DFT results

Q: What does r2SCAN + SOC give for p-type transport in TlAgSe [Pnma] (remark: The undoped crystal's own electrons and holes change the coefficient by 10 μV/K or more up to 10¹⁸ per cm³ at 600 K and up to 10¹⁹ at 900 K, and the second set's often at heavier doping and lower temperature too. Those values, of which some even have their sign reversed, hang on the gap, and on giving electrons and holes the same relaxation time. r2SCAN usually makes a gap too narrow. HSE06 gives these bands a gap of 0.99 eV)?
A: The peak thermoelectric power factor per relaxation time at 300 K is 17 ×10¹⁰ W/(m K² s), the peak thermoelectric power factor per relaxation time at 600 K is 48 ×10¹⁰ W/(m K² s) and the peak thermoelectric power factor per relaxation time at 900 K is 77 ×10¹⁰ W/(m K² s).

Task: estimate the r2SCAN meta-GGA result for HfVW2N2 [Amm2].
Answer: cell volume per atom 12.6 A^3/atom

Q: What does r2SCAN meta-GGA give for W3RuIr2 [P4/mmm]?
A: The ε_2 at 0.5 eV excluding the intraband (Drude) term is 60, the ε_2 at 0.75 eV excluding the intraband (Drude) term is 24, the ε_2 at 1 eV excluding the intraband (Drude) term is 20, the ε_2 at 1.25 eV excluding the intraband (Drude) term is 26, the ε_2 at 1.5 eV excluding the intraband (Drude) term is 33 and the ε_2 at 2 eV excluding the intraband (Drude) term is 26.

Task: estimate the r2SCAN+D3 result for diantimony pentoxide [C2/c].
Answer: heat of formation -1.47 eV atom⁻¹
Measurements on it find a formation enthalpy of -1.439 eV/atom (298 K).

Q: What does r2SCAN+rVV10 give for RbNiThS3 [Cmcm]?
A: The heat of formation is -1.62 eV atom⁻¹.

Q: What does r2SCAN+rVV10 with HSE06 band edges give for an aluminum-for-titanium substitution in RbTi2Br9 [P2/c] (remark: further charges may be stable)?
A: The number of unpaired electrons (q = 0) is 1 and the number of unpaired electrons (q = -1) is 0.00.

Task: estimate the vdW-DF3-opt2 result for TiMoTaC3 [P3m1].
Answer: density of electronic states g(E) within roughly 0.2 eV on either side of the Fermi level 0.401 states/eV per atom

Q: What does r2SCAN shifted to the HSE06 gap give for AgBi2ScS5 [Cmc21]?
A: The computed onset energy in excess of the band gap E_g is 0.48 eV, the absorption threshold for vertical transitions at α = 10 μm⁻¹ is 2.51 eV, the optical absorption coefficient for vertical transitions at a wavelength of 589 nm is 0.94 per μm and the maximum theoretical PV efficiency for a 0.5-micrometer-thick absorber (direct absorption only) is 16.0 %.